La₂Ni₄SnSb₃ (No. 115)
functional: r²SCAN
mass density: 8.22 g/cc
energy relative to competing phases: 6 meV atom⁻¹
cohesive energy (E_coh): 4.46 eV/atom
density of states at the Fermi level: 0.53 per eV per atom

CoGaGe (No. 129)
functional: r²SCAN
mass density: 7.85 g/cc
cohesive energy (E_coh): 3.95 eV/atom
density of states at the Fermi level: 0.297 per eV per atom

Ba₃Sc₂S₆ (No. 167)
functional: r²SCAN
mass density: 4.05 g/cc
energy relative to competing phases: -27 meV atom⁻¹
cohesive energy (E_coh): 5.28 eV/atom

Ga₄SnSb₂Te (No. 82)
functional: r2SCAN+rVV10
mass density: 5.51 g/cc
energy relative to competing phases: 26 meV atom⁻¹
cohesive energy (E_coh): 3.14 eV/atom

MgAg2GeSe4 (Aem2)
functional: r²SCAN
mass density: 4.988 g/cc
average nearest-neighbor distance: 2.467 Å
length of lattice vector a: 8.361 Å
b-axis lattice constant: 8.429 Å
c-axis lattice parameter: 11.88 Å

ordered Sn₀.₈Si₀.₂ (No. 187)
functional: r²SCAN
mass density: 4.59 g/cc
energy relative to competing phases: 117 meV atom⁻¹
cohesive energy (E_coh): 3.43 eV/atom

LaTcN₃ (No. 15)
functional: r²SCAN
mass density: 5.74 g/cc
energy relative to competing phases: 65 meV atom⁻¹
cohesive energy (E_coh): 5.69 eV/atom
density of states at the Fermi level: 0.24 per eV per atom

Hf₃Rh₂C₂ (No. 164)
functional: r²SCAN
mass density: 12.52 g/cc
energy relative to competing phases: 346 meV atom⁻¹
cohesive energy (E_coh): 7.11 eV/atom
density of states at the Fermi level: 0.48 per eV per atom

LiFeGe₂O₆ (No. 15)
functional: r2SCAN+U
mass density: 4.63 g/cc
energy relative to competing phases: 13 meV atom⁻¹

TiRhPt₆BeSi (No. 65)
functional: r²SCAN
mass density: 15.76 g/cc
energy relative to competing phases: 49 meV atom⁻¹
cohesive energy (E_coh): 6.01 eV/atom
density of states at the Fermi level: 0.49 per eV per atom

amorphous Sn57Zn25In18 oxide
functional: r2SCAN+rVV10
remark: a learned potential made the glass
ρ: 6.477 g/cc
elastic modulus (E): 119.115 GPa
average cation coordination: 5.536
average nearest-neighbor bond length: 2.076 Å
formation energy: -1.733 eV/atom

rhenium dinitride (ReN₂) (No. 187)
functional: r²SCAN
mass density: 12.59 g/cc
density of states at the Fermi level: 0.68 per eV per atom